formula  symmetry  theory  remark  result  lab value
AuAg  P6̄m2  r²SCAN  -  calculated density 14.55 g/cc; energy above the convex hull of competing phases 28 meV/atom; cohesive energy (E_coh) 3.20 eV atom⁻¹; density of states at the Fermi energy 0.28 per eV per atom  -
Ag₂MoO₆Te  R3  r²SCAN  -  net spin moment 0.00 μB per atom  -
TaNi2B2  I4/mmm  r²SCAN  -  heat of formation -0.55 eV atom⁻¹  -
ZnMg₄CaP₄  Pm  HSE06  -  calculated Eg 1.99 eV  -
CsBiSe2  C2/c  GGA-PBE  -  calculated Eg 1.61 eV  -
TlSbO₃  Fd3̄m  r²SCAN+rVV10  without LO-TO splitting  highest optical phonon frequency at Γ 764 cm^-1  -
Cs2CoPd2Se4  Fmmm  r²SCAN+rVV10  -  degree of spin polarisation of a current flowing in the best direction 0.0 %; maximal altermagnetic spin-splitting energy 0.00 eV; average altermagnetic spin splitting 0.000 eV  -
AlSbI₆  C2/m  r²SCAN+rVV10  -  calculated density 4.48 g/cc; energy above the convex hull of competing phases 5 meV/atom; cohesive energy (E_coh) 2.45 eV atom⁻¹  AlSbI6 (monoclinic): density 4.39 g/cm³ (calculated from X-ray cell)